Simulation summary

- orthorhombic Te2SO7(110) grown on orthorhombic Sn2S3(001): r2SCAN+rVV10 W_sep 0.26 J/m2, shortest distance across the interface 2.42 Å, potential step due to the interface dipole 0.10 eV
- monoclinic Sc3AsTe (101) surface in P21/m: r2SCAN+rVV10 surface energy per unit area 1.01 J/m2
- hexagonal Ni6MgP4 in P-6m2: r²SCAN (remark: metallic, and in good metals electrons carry most of the heat) bulk-to-shear modulus ratio 3.10, v_l 6.36 km s⁻¹, transverse speed of sound 3.02 km s⁻¹, average speed of sound 3.40 km s⁻¹, Debye temp. 445 K, κ_ph,min 1.3 W m-1 K-1
- monoclinic GeTe2O6 in P21/c, hydrogen interstitial: r2SCAN with HSE06 band edges trap level E_t − E_v (+/0) 3.61 eV, trap depth E_c − E_t (+/0) 1.77 eV, trap level E_t − E_v (0/-) 3.92 eV, trap depth E_c − E_t (0/-) 1.45 eV